{"compound": "K2TiF6", "space_group": "P-3m1", "method": "DFT-r2SCAN", "wavenumber ν̃ of the most intense IR line [cm-1]": 570, "IIR of the strongest band [km/mol]": 1420, "total integrated IR intensity [km/mol]": 2739, "maximum polar-mode LO frequency ωLO [cm-1]": 678}
{"compound": "LaMn2O5", "space_group": "Pbam", "method": "r²SCAN+U and HSE06", "wavenumber ν̃ of the most intense IR line [cm-1]": 454, "IIR of the strongest band [km/mol]": 2264, "total integrated IR intensity [km/mol]": 7333, "maximum polar-mode LO frequency ωLO [cm-1]": 706}